Computed values

YSc₃Zn₈ intermetallic (P3m1, trigonal), neutral missing Sc atom (next to 1 Sc, 3 Y and 12 Zn), 36-atom host supercell by DFT-PBEsol => density of states within about 0.4 eV of the Fermi energy 0.747 states/eV per atom